First-principles data

When Zr2Ni7 (C2/m) is calculated with r²SCAN, the cell volume is 227.3 Å³ and the number of formula units Z is 2.